Computed values

1. manganese platinum fluoride MnPtF6 (R-3): DFT-HSE06 total spin moment 0.00 μB per formula unit
2. Ni9Ge4B2 (I-42m): DFT-r2SCAN total spin moment 0.00 μB per formula unit
3. calcium iron nickel arsenide CaFe6Ni3As5 (P63/mmc): DFT-PBE total spin moment 0.00 μB per formula unit
4. lithium cobaltate (I-42d): r2SCAN+U total spin moment 0.00 μB per formula unit
5. Y3O3ICl2 (C2/m): r2SCAN+rVV10 total spin moment 0.00 μB per formula unit
6. zirconium tungsten nitride Zr3W2N8 (Cmce): DFT-r2SCAN total spin moment 0.00 μB per formula unit
7. Pt-Cu compound Pt7Cu5 (Pmm2): r2SCAN+rVV10 total spin moment 0.00 μB per formula unit
8. Y-Zn compound Y3Zn (Immm): DFT-r2SCAN total spin moment 0.00 μB per formula unit
9. copper indium tin sulfide CuInSnS4 (P4122): r2SCAN+rVV10 total spin moment 0.00 μB per formula unit
10. Sc5As3Se2 (P-3m1): DFT-r2SCAN total spin moment 0.00 μB per formula unit
11. strontium yttrium bismuth selenide Sr2YBiSe5 (Cmc21): DFT-r2SCAN total spin moment 0.00 μB per formula unit
12. Cs2Pd2CoS4 (Fmmm): DFT-HSE06 (remark: other calculations of this phase find no net moment) total spin moment 1.00 μB per formula unit